Simulation summary

| Formula | Space group | Functional | Result |
|---|---|---|---|
| half-Heusler ScNiSb | - | GGA-PBE | unit cell volume 227.8 Å³; number of formula units Z 4 |
| VCo2Ni6Si2 | Immm | GGA-PBEsol | unit cell volume (22 atoms) 239.4 Å³ |
| scheelite-type silver(I) perrhenate | - | GGA-PBEsol | volume of the conventional unit cell 322.9 Å³; number of atoms in the cell 24; volume per atom 13.45 Å³ |
| yttrium orthotantalate | P-4m2, tetragonal | PET-OMAD-S (machine-learned potential) | cell volume 67.10 Å³; number of atoms in the cell 6; volume per atom 11.18 Å³ |
| HfWTaC3 | P3m1, trigonal | PET-OMAD-S (machine-learned potential) | volume of the conventional unit cell 66.41 Å³; number of formula units Z 1 |
| calcium fluorotitanate | Fm-3m, cubic | OFR2 | cell volume (Z = 4) 554.5 Å³ |
| β-yttrium trialuminide | R-3m, rhombohedral | r²SCAN | volume of the unit cell (hexagonal axes) 698.7 Å³; number of atoms in the cell 36 |
| K2TeF6 | P31c | r²SCAN | unit cell volume 294.5 Å³; number of formula units Z 2 |
| KInBr2 | R-3m, rhombohedral | r2SCAN+rVV10 | unit cell volume (hexagonal axes, 12 atoms) 424.4 Å³; volume per atom 35.37 Å³ |
| CoGe3Ni2Si3 | I-4m2, tetragonal | PET-OMat-S (machine-learned potential) | volume of the conventional unit cell 256.1 Å³; number of atoms in the cell 18 |
| Nb2Cd3Bi4 | P-43m, cubic | r²SCAN | volume of the conventional unit cell 282.9 Å³; number of formula units Z 1; volume per atom 31.44 Å³ |
| zinc blende aluminum monophosphide | - | AM05 | cell volume (8 atoms) 164.9 Å³ |
| Sr4SbTe2Br | I4/mmm, tetragonal | r2SCAN+rVV10 | unit cell volume (16 atoms) 581.9 Å³ |
| MnVS4 | C2/m, monoclinic | r2SCAN+rVV10 | unit cell volume (12 atoms) 214.4 Å³; volume per atom 17.87 Å³ |
| KOH·3H2O | Cmm2, orthorhombic | r2SCAN+rVV10 | cell volume (Z = 4) 371.0 Å³ |
| NaCl-type calcium monoselenide | - | PET-MAD-S 1.6+D3(BJ) (machine-learned potential) | volume of the conventional unit cell 205.8 Å³; number of atoms in the cell 8 |
| Ca2Co3Ru3B4 | Imm2, orthorhombic | r²SCAN | cell volume V (Z = 2) 285.8 Å³; volume per atom 11.91 Å³ |
| Ta35WN18 | P1, triclinic | r²SCAN | conventional cell volume (54 atoms) 715.0 Å³; volume per atom 13.24 Å³ |
| La(HSO4)3 | P6_3, hexagonal | r²SCAN | cell volume (38 atoms) 460.6 Å³; volume per atom 12.12 Å³ |
| RhPdAgIn | F-43m | r²SCAN | unit cell volume 259.4 Å³; number of formula units Z 4 |
| Mo3Ru5 | P-6m2, hexagonal | GGA-PBEsol | cell volume 112.5 Å³; number of atoms in the cell 8; volume per atom 14.06 Å³ |
| ordered Mg0.5Zn0.5Pt3 | Fm-3m, cubic | DFT-LDA | volume of the conventional unit cell (32 atoms) 464.2 Å³ |
| LiNiFeO3 | C2/m, monoclinic | r2SCAN+U | unit cell volume (Z = 4) 213.4 Å³ |
| ilmenite-type calcium metastannate | - | CAM-B3LYP | volume of the conventional unit cell (hexagonal axes, Z = 6) 400.7 Å³ |
| YCuS2 | C2/m, monoclinic | HSE12s | volume of the unit cell 335.7 Å³; number of formula units Z 4 |
| ordered WAl0.25In0.75O4 | P-1, triclinic | r²SCAN | cell volume 279.7 Å³; number of atoms in the cell 24 |
| Sn4H8N2S2 | C2/c | rVV10 | volume of the unit cell 1050 Å³; number of atoms in the cell 64 |
| Hf3Pd | Pm-3n, cubic | PET-OMat-S (machine-learned potential) | unit cell volume 160.6 Å³; number of atoms in the cell 8 |
| trifluorosulfonium tetrafluoroborate | I-4, tetragonal | HSE06+D3 | cell volume (72 atoms) 1254 Å³ |
| V4GaC2As | P-6m2, hexagonal | GGA-PBEsol | conventional cell volume 92.60 Å³; number of atoms in the cell 8; volume per atom 11.57 Å³ |
| BaPbTiSnO6 | Pm, monoclinic | GGA-PBE | volume of the unit cell 138.5 Å³; number of formula units Z 1 |
| La2PtCu3 | Pmm2, orthorhombic | HSE | unit cell volume 129.3 Å³; number of atoms in the cell 6 |